We ran DFT-r2SCAN on the (10-11) surface of MgPdSn [R-3m] and found that its specific surface energy is 0.97 J/m².
When the (110) surface of Mg5Ga2 [Ibam] (Mg-terminated, with Ga beneath) is calculated with DFT-r2SCAN, the specific surface energy is 0.77 J/m².